DFT results

When Sc at the Si position adjacent to Al at the Si position (Sc$_\text{Si}$–Al$_\text{Si}$) in 4H-SiC is calculated with HSE06, the binding energy for Al$_\text{Si}^{×}$ + Sc$_\text{Si}^{×}$ -> (Al$_\text{Si}$–Sc$_\text{Si}$)$^{×}$ (positive if bound) is 0.39 eV, the binding energy for Al$_\text{Si}$′ + Sc$_\text{Si}^{×}$ -> (Al$_\text{Si}$–Sc$_\text{Si}$)′ (positive if bound) is 0.20 eV and the binding energy for Al$_\text{Si}$′ + Sc$_\text{Si}$′ -> (Al$_\text{Si}$–Sc$_\text{Si}$)′′ (positive if bound) is -0.45 eV.
When P at the Ge position adjacent to C at the Si position (P$_\text{Ge}$–C$_\text{Si}$) in zinc-blende SiGe (ordered alloy phase) is calculated with HSE06 (remark: C_Si–P_Ge(0) can rearrange into a lower defect; C_Si(0) can rearrange into a lower defect), the binding energy for C$_\text{Si}^{×}$ + P$_\text{Ge}^{•}$ + e⁻ -> (C$_\text{Si}$–P$_\text{Ge}$)$^{×}$ (positive if bound) is 0.00 eV.
We ran r2SCAN on Mg on Ga's site next to a vacancy of Ga in zinc-blende GaP (F-43m) (remark: Mg_Ga–v_Ga(-1) can rearrange into a lower defect; Mg_Ga–v_Ga can rearrange into a lower defect; v_Ga can rearrange into a lower defect) and found that its binding energy for Mg$_\text{Ga}$′ + V$_\text{Ga}^{×}$ -> (Mg$_\text{Ga}$–V$_\text{Ga}$)′ (positive if bound) is 0.23 eV.
We ran PBE0 on interstitial H adjacent to Y at the Al position (H$_\text{i}$–Y$_\text{Al}$) in AlN and found that its binding energy for Y$_\text{Al}^{×}$ + H$_\text{i}^{•}$ -> (Y$_\text{Al}$–H$_\text{i}$)$^{•}$ (positive if bound) is 0.79 eV and its binding energy for Y$_\text{Al}^{×}$ + H$_\text{i}$′ -> (Y$_\text{Al}$–H$_\text{i}$)′ (positive if bound) is 0.46 eV.
We ran r2SCAN on N at the O position adjacent to Al at the Ga position (N$_\text{O}$–Al$_\text{Ga}$) in monoclinic InGaZnO$_{4}$ (No. 10) (ordered alloy phase) and found that its binding energy for Al$_\text{Ga}^{×}$ + N$_\text{O}^{×}$ -> (Al$_\text{Ga}$–N$_\text{O}$)$^{×}$ (positive if bound) is -0.15 eV and its binding energy for Al$_\text{Ga}^{×}$ + N$_\text{O}$′ -> (Al$_\text{Ga}$–N$_\text{O}$)′ (positive if bound) is -0.26 eV.
We ran HSE06 on interstitial H adjacent to a Zr monovacancy (H$_\text{i}$–V$_\text{Zr}$) in HfZrO$_{4}$ (No. 7) (ordered alloy phase) (remark: v_Zr–H_i(-5) may not be converged; v_Zr can rearrange into a lower defect) and found that its binding energy for V$_\text{Zr}$′′′′ + H$_\text{i}$′ -> (V$_\text{Zr}$–H$_\text{i}$)′′′′′ (positive if bound) is 0.15 eV.
We ran HSE06 on Y on Hf's site next to interstitial Li in monoclinic HfO2 (P21/c) (remark: the host may rearrange around Y_Hf(+1)) and found that its binding energy for Fermi level at the host's own trapped hole's level (positive if bound) is -0.03 eV.
We ran HSE06 on interstitial Na adjacent to a substitutional Ge atom (Na$_\text{i}$–Ge$_\text{Si}$) in Si and found that its binding energy for Ge$_\text{Si}^{×}$ + Na$_\text{i}^{•}$ -> (Ge$_\text{Si}$–Na$_\text{i}$)$^{•}$ (positive if bound) is 0.06 eV.
When a Sc monovacancy adjacent to Al at the Sc position (V$_\text{Sc}$–Al$_\text{Sc}$) in cubic Sc$_{2}$O$_{3}$ (No. 206) is calculated with HSE06 (remark: the host may rearrange around Al_Sc–v_Sc(+2); the host may rearrange around v_Sc(+2); a lower state of v_Sc(+2) may be missing), the binding energy for Fermi level at the host's own trapped hole's level (positive if bound) is 0.31 eV.
When an oxygen–aluminum divacancy (V$_\text{O}$–V$_\text{Al}$) in θ-Al$_{2}$O$_{3}$ (No. 12) is calculated with HSE06, the binding energy for V$_\text{Al}^{×}$ + V$_\text{O}^{••}$ -> (V$_\text{Al}$–V$_\text{O}$)$^{••}$ (positive if bound) is 1.60 eV, the binding energy for V$_\text{Al}$′ + V$_\text{O}^{••}$ -> (V$_\text{Al}$–V$_\text{O}$)$^{•}$ (positive if bound) is 2.68 eV and the binding energy for V$_\text{Al}$′′ + V$_\text{O}^{••}$ -> (V$_\text{Al}$–V$_\text{O}$)$^{×}$ (positive if bound) is 3.73 eV.
When Hf on La's site next to Si on La's site in hexagonal La2O3 (P-3m1) is calculated with HSE06 (remark: the host may rearrange around Hf_La–Si_La(+5)), the binding energy for Hf$_\text{La}^{•}$ + Si$_\text{La}^{•}$ + 3 h⁺ -> (Hf$_\text{La}$–Si$_\text{La}$)$^{•••••}$ (positive if bound) is 0.76 eV.
When interstitial H adjacent to Cl at the O position (H$_\text{i}$–Cl$_\text{O}$) in beta-Ga$_{2}$O$_{3}$ (No. 12) is calculated with HSE06, the binding energy for Fermi level at the host's own trapped hole's level (positive if bound) is -0.35 eV, the binding energy for E$_{F}$ = E$_{v}$ + E$_{g}$/2 (positive if bound) is -0.35 eV, the binding energy for n-type limit, E$_{F}$ = E$_{c}$ (positive if bound) is -0.24 eV and the binding energy for neutral defects (positive if bound) is -0.24 eV.
When interstitial H next to interstitial H in β-Si3N4 (P63/m) is calculated with PBE0, the binding energy for H$_\text{i}^{•}$ + H$_\text{i}^{•}$ -> (H$_\text{i}$–H$_\text{i}$)$^{••}$ (positive if bound) is -0.84 eV, the binding energy for H$_\text{i}$′ + H$_\text{i}^{•}$ -> (H$_\text{i}$–H$_\text{i}$)$^{×}$ (positive if bound) is 3.05 eV and the binding energy for H$_\text{i}$′ + H$_\text{i}$′ -> (H$_\text{i}$–H$_\text{i}$)′′ (positive if bound) is -0.37 eV.
We ran HSE06 on Ga at the Ge position adjacent to Al at the Ge position (Ga$_\text{Ge}$–Al$_\text{Ge}$) in rutile GeO$_{2}$ (No. 136) and found that its binding energy for Al$_\text{Ge}^{×}$ + Ga$_\text{Ge}^{×}$ -> (Al$_\text{Ge}$–Ga$_\text{Ge}$)$^{×}$ (positive if bound) is 0.25 eV, its binding energy for Al$_\text{Ge}^{×}$ + Ga$_\text{Ge}$′ -> (Al$_\text{Ge}$–Ga$_\text{Ge}$)′ (positive if bound) is 0.25 eV and its binding energy for Al$_\text{Ge}$′ + Ga$_\text{Ge}$′ -> (Al$_\text{Ge}$–Ga$_\text{Ge}$)′′ (positive if bound) is -0.36 eV.
We ran HSE06 on interstitial F adjacent to As at the Si position (F$_\text{i}$–As$_\text{Si}$) in α-quartz SiO$_{2}$ (No. 154) (remark: F_i can rearrange into a lower defect) and found that its binding energy for E$_{F}$ = E$_{v}$ + E$_{g}$/2 (positive if bound) is 1.85 eV and its binding energy for neutral defects (positive if bound) is 4.25 eV.
We ran r2SCAN on an Al monovacancy adjacent to N at the O position (V$_\text{Al}$–N$_\text{O}$) in rhombohedral LaAlO$_{3}$ (No. 167) and found that its binding energy for N$_\text{O}^{•••}$ + V$_\text{Al}$′′ -> (N$_\text{O}$–V$_\text{Al}$)$^{•}$ (positive if bound) is 5.27 eV, its binding energy for N$_\text{O}^{×}$ + V$_\text{Al}$′′′ -> (N$_\text{O}$–V$_\text{Al}$)′′′ (positive if bound) is -0.08 eV and its binding energy for N$_\text{O}$′ + V$_\text{Al}$′′′ -> (N$_\text{O}$–V$_\text{Al}$)′′′′ (positive if bound) is -0.94 eV.
When an O monovacancy adjacent to Ag at the Zn position (V$_\text{O}$–Ag$_\text{Zn}$) in ZnO is calculated with r2SCAN, the binding energy for Ag$_\text{Zn}^{×}$ + V$_\text{O}^{••}$ -> (Ag$_\text{Zn}$–V$_\text{O}$)$^{••}$ (positive if bound) is 0.83 eV, the binding energy for Ag$_\text{Zn}$′ + V$_\text{O}^{••}$ -> (Ag$_\text{Zn}$–V$_\text{O}$)$^{•}$ (positive if bound) is 1.77 eV and the binding energy for Ag$_\text{Zn}$′ + V$_\text{O}^{×}$ -> (Ag$_\text{Zn}$–V$_\text{O}$)′ (positive if bound) is 1.76 eV.
We ran r2SCAN on Mo at the In position adjacent to Hf at the In position (Mo$_\text{In}$–Hf$_\text{In}$) in bixbyite In$_{2}$O$_{3}$ (No. 206) (remark: Hf_In–Mo_In(+4) may not be converged) and found that its binding energy for Hf$_\text{In}^{•}$ + Mo$_\text{In}^{•••}$ -> (Hf$_\text{In}$–Mo$_\text{In}$)$^{••••}$ (positive if bound) is -0.93 eV.
We ran HSE06 on Na at the Zn position adjacent to Cl at the S position (Na$_\text{Zn}$–Cl$_\text{S}$) in cubic ZnS and found that its binding energy for p-type limit, E$_{F}$ = E$_{v}$ (positive if bound) is 0.92 eV, its binding energy for E$_{F}$ = E$_{v}$ + E$_{g}$/2 (positive if bound) is 0.92 eV, its binding energy for n-type limit, E$_{F}$ = E$_{c}$ (positive if bound) is 0.92 eV and its binding energy for neutral defects (positive if bound) is 4.29 eV.
When Y at the Zr position adjacent to Y at the Zr position (Y$_\text{Zr}$–Y$_\text{Zr}$) in monoclinic ZrO$_{2}$ is calculated with HSE06 (remark: the host may rearrange around Y_Zr–Y_Zr(+2); the host may rearrange around Y_Zr(+1)), the binding energy for Fermi level at the host's own trapped hole's level (positive if bound) is 1.22 eV.
We ran HSE06 on a Zn monovacancy adjacent to In at the Zn position (V$_\text{Zn}$–In$_\text{Zn}$) in ZnSe (remark: the host may rearrange around In_Zn–v_Zn(+1)) and found that its binding energy for In$_\text{Zn}^{•}$ + V$_\text{Zn}^{×}$ -> (In$_\text{Zn}$–V$_\text{Zn}$)$^{•}$ (positive if bound) is 0.27 eV.
When P at the Se position adjacent to N at the Se position (P$_\text{Se}$–N$_\text{Se}$) in 2H-WSe$_{2}$ (No. 194) is calculated with r2SCAN, the binding energy for N$_\text{Se}^{×}$ + P$_\text{Se}^{×}$ -> (N$_\text{Se}$–P$_\text{Se}$)$^{×}$ (positive if bound) is 0.20 eV and the binding energy for N$_\text{Se}^{×}$ + P$_\text{Se}$′ -> (N$_\text{Se}$–P$_\text{Se}$)′ (positive if bound) is 0.01 eV.
When Sc on Ga's site next to interstitial Be in wurtzite GaN (P63mc) is calculated with HSE06, the binding energy for p-type limit, E$_{F}$ = E$_{v}$ (positive if bound) is 0.43 eV, the binding energy for E$_{F}$ = E$_{v}$ + E$_{g}$/2 (positive if bound) is 0.43 eV, the binding energy for n-type limit, E$_{F}$ = E$_{c}$ (positive if bound) is 0.43 eV and the binding energy for neutral defects (positive if bound) is 0.43 eV.
We ran HSE06 on a N antisite on the B site adjacent to C at the B position (N$_\text{B}$–C$_\text{B}$) in hexagonal BN (remark: N_B(+2) may not be converged) and found that its binding energy for p-type limit, E$_{F}$ = E$_{v}$ (positive if bound) is -1.80 eV.
When a substitutional P atom adjacent to a substitutional Ga atom (P$_\text{Ge}$–Ga$_\text{Ge}$) in Ge is calculated with r2SCAN, the binding energy for Ga$_\text{Ge}$′ + P$_\text{Ge}^{•}$ -> (Ga$_\text{Ge}$–P$_\text{Ge}$)$^{×}$ (positive if bound) is 0.54 eV.
We ran HSE06 on Ga on Mg's site next to a vacancy of O in MgO (Fm-3m) and found that its binding energy for p-type limit, E$_{F}$ = E$_{v}$ (positive if bound) is -0.74 eV, its binding energy for E$_{F}$ = E$_{v}$ + E$_{g}$/2 (positive if bound) is 0.28 eV, its binding energy for n-type limit, E$_{F}$ = E$_{c}$ (positive if bound) is 0.78 eV and its binding energy for neutral defects (positive if bound) is 1.19 eV.
We ran HSE06 on Sn on C's site next to interstitial C in C (Fd-3m) (remark: Sn_C–C_i(-2) may not be converged) and found that its binding energy for n-type limit, E$_{F}$ = E$_{c}$ (positive if bound) is 3.34 eV.
We ran r2SCAN on the F self-interstitial adjacent to Y at the Ca position (F$_\text{i}$–Y$_\text{Ca}$) in cubic CaF$_{2}$ and found that its binding energy for Y$_\text{Ca}^{•}$ + F$_\text{i}^{×}$ -> (Y$_\text{Ca}$–F$_\text{i}$)$^{•}$ (positive if bound) is 0.02 eV and its binding energy for Y$_\text{Ca}^{•}$ + F$_\text{i}$′ -> (Y$_\text{Ca}$–F$_\text{i}$)$^{×}$ (positive if bound) is 0.63 eV.
We ran HSE06 on Ga on Sn's site next to Y on Sn's site in α-SnO (P4/nmm) and found that its binding energy for Ga$_\text{Sn}^{•}$ + Y$_\text{Sn}^{•}$ -> (Ga$_\text{Sn}$–Y$_\text{Sn}$)$^{••}$ (positive if bound) is 0.68 eV and its binding energy for Ga$_\text{Sn}$′ + Y$_\text{Sn}^{•}$ -> (Ga$_\text{Sn}$–Y$_\text{Sn}$)$^{×}$ (positive if bound) is 0.42 eV.